DFT results

SrPt2Sb2 (space group #139)
functional: r2SCAN meta-GGA
Sr-4d N(E_F) per eV per Sr atom: 0.31
Pt-5d N(E_F) per eV per Pt atom: 0.27
Sb-5s N(E_F) per eV per Sb atom: 0.046
Sb-5p N(E_F) per eV per Sb atom: 0.32

bismutocolumbite (BiNbO4)
functional: AMSET without the carriers' screening of phonons (r2SCAN's bands fitted to HSE06's, with spin-orbit coupling)
fraction of hole scattering due to polar phonons in the pure crystal at 600 K: 98 %
p-type power factor anisotropy at 600 K (AMSET, best-axis peak over worst-axis value at the same doping): 1.8
doping-optimised p-type AMSET power factor along the most favourable axis at 600 K: 5.3 μW/(cm K²)
electrical conductivity σ computed with AMSET for 10¹⁹ cm⁻³ hole doping at 600 K: 2 S/cm
μ_h (p = 10¹⁹ cm⁻³, 600 K, AMSET): 1 cm²/(V s)